Formula	Symmetry	Theory	C11 [GPa]	C12 [GPa]	C13 [GPa]	C33 [GPa]	C44 [GPa]
Cu1 Gd1 O2	P6_3/mmc, No. 194	r2SCAN	181	69.2	91.7	265	12.2